Within r2SCAN, tetragonal Ge3Si (P-4m2) (absolute temperature 600 K) is found to have a cubic forces at classical thermal displacements percent of harmonic of 20, a four phonon percent of heat carrying phonons scattering of 15 and a tunnelling percent of conductivity of 0.00. monoclinic YAg2BiS4 (P2/m) was studied in r2SCAN, where its field gradient Vzz (Y) equals 2.00 ×10²¹ V/m², its field gradient's asymmetry (Y) equals 0.43, its field gradient Vzz (Bi) equals 1.87 ×10²¹ V/m², its field gradient's asymmetry (Bi) equals 0.43, its quadrupole coupling size (Bi) equals 19.0 MHz and its highest NQR line (Bi) equals 3.13 MHz. triclinic C16H13BrN4O4S (P-1) was studied in r²SCAN+rVV10, where its energy of formation equals -0.07 eV per atom. tetragonal NbFeRuZn (I-4m2) was studied in r2SCAN, where its field gradient Vzz (Nb) equals 1.87 ×10²¹ V/m², its field gradient's asymmetry (Nb) equals 0.00, its quadrupole coupling size (Nb) equals 14.5 MHz, its highest NQR line (Nb) equals 2.41 MHz, its field gradient Vzz (Fe) equals 2.84 ×10²¹ V/m² and its field gradient's asymmetry (Fe) equals 0.00. Within r2SCAN, rhombohedral BaTa2O3(PO4)2 (R-3c) is found to have a lattice thermal conductivity in its best direction at 300 K by the Boltzmann equation in r2SCAN of 2.05 W/(m K). Within r2SCAN, Se on As's site next to Zn on Ga's site in zinc-blende GaAs (F-43m) is found to have a lowest energy found relative to the nearest pair (charge 0, 4.7 Å apart) of 0.27 eV. Mn6CoIr (Amm2) was studied in r2SCAN, where its states at Fermi level with spin-orbit coupling equals 0.45 per eV per atom and its cohesive energy with spin-orbit coupling equals 4.02 eV/atom. A neutral vacancy on the Cu sublattice in tetragonal Co3CuAl2 (P4mm) (simulation box of 24 atoms) was studied in PBEsol+DMFT, where its largest lasting moment of a d shell in the paramagnet equals 0.657 μB and its largest instantaneous moment of a d shell equals 1.515 μB. rhombohedral CaLaNi17 (R3m) was studied in r²SCAN with spin–orbit coupling, where its spin magnetisation equals 0.47 T. Within SevenNet-0 (machine-learned potential), cubic CaY2O4 (Fd-3m) is found to have a shear modulus (Hill average) of 42.72 GPa, a Young's modulus (Hill average) of 113.3 GPa, an elastic constant C11 of 150.4 GPa, an elastic constant C12 of 87.96 GPa, an elastic constant C44 of 52.69 GPa and a Poisson's ratio (Hill average) of 0.326. monoclinic PbGe2Cl6 (C2/m) was studied in PBEsol (remark: doubtful), where its hole mass (harmonic mean over directions) equals 4.171 m_e. Within r2SCAN, LaMgPdSn2 (I-4m2) is found to have an electrons per atom (filled shells, La 5d) of 2.2, a band centre from the Fermi level (filled shells, La 5d) of -2.11 eV, an electrons per atom (filled shells, La 4f) of 0.1, a band centre from the Fermi level (filled shells, La 4f) of -1.55 eV, an electrons per atom (filled shells, Pd 4d) of 9.4 and a band centre from the Fermi level (filled shells, Pd 4d) of -3.05 eV. tetragonal Ti3Pt4As4 (I-42m) was studied in HSE06, where its theoretical least direct gap equals 1.64 eV, its theoretical band gap with spin-orbit coupling equals 1.27 eV and its theoretical least direct gap with spin-orbit coupling equals 1.52 eV. Within evGW0 from r²SCAN, orthorhombic TaO(PO4) (Pnma) is found to have a least direct gap by evGW0 of 6.16 eV. Within MEAM (force field), rhombohedral Co2Ni3 (R-3m) is found to have a lowest optical phonon at the zone centre (negative if imaginary) of 91.42 cm⁻¹. The Bi 4f core level of monoclinic Gd3BiO3 (C2/m) (reference: bismuth, in space group 166) was studied in r2SCAN, where its binding energy from the valence band top equals 156.46 eV, its binding energy shift equals -0.54 eV, its initial state part of the shift equals -0.71 eV and its screening part of the shift equals 0.16 eV. orthorhombic CuInHfS4 (Imma) was studied in r2SCAN, where its shear modulus equals 34.8 GPa, its Young's modulus equals 91.6 GPa, its Poisson ratio equals 0.31, its density equals 5.59 g/cm³, its hydrostatic bulk modulus equals 82.3 GPa and its universal anisotropy index equals 0.50. Within r²SCAN+U+rVV10, trigonal CuMn2O6 (P-31m) is found to have an electron density of states mass of 4.5 m_e, an effective density of conduction states at 300 K of 2.4e+20 per cm³, a distance to the next conduction band of its spin of 0.22 eV, a hole mass of 3.2 m_e, a hole density of states mass of 3.2 m_e and an effective density of valence states at 300 K of 1.5e+20 per cm³. Within r²SCAN+U+rVV10, FeNbO2F4 (Cmmm) is found to have an energy of formation of -2.71 eV per atom. Within r2SCAN, monoclinic Cu2C2N3H2Br2 (C2/c) is found to have a mean on site force constant (Cu) of 117 N/m, a mean on site force constant (C) of 875 N/m, a mean on site force constant (N) of 650 N/m, a mean on site force constant (H) of 236 N/m and a mean on site force constant (Br) of 63 N/m. Within r²SCAN+rVV10, tetragonal KTlIn2I8 (I-4m2) is found to have an electrons per atom (filled shells, K 3p) of 6.0, a band centre from the valence band top (filled shells, K 3p) of -12.78 eV, an electrons per atom (filled shells, Tl 6s) of 2.0, a band centre from the valence band top (filled shells, Tl 6s) of -3.63 eV, an electrons per atom (filled shells, Tl 6p) of 0.9 and an electrons per atom (filled shells, In 5s) of 1.0. the (010) triclinic K3Os(SO2)(CN)4·H2O surface (P-1) (terminated by ONH over H, from the bulk band edges) was studied in HSE06, where its surface electron affinity equals 2.77 eV. orthorhombic Cu2SnGeO6 (Pmm2) was studied in LDA (remark: not the ground state; doubtful: it includes the strain energy of another functional's geometry), where its energy of formation equals -1.33 eV per atom. CuAu3(110) on top of ZnGa2O4(110), fit 2 was studied in r²SCAN+rVV10 (remark: this method failed a lab check: work of separation), where its work of separation equals 1.35 J/m².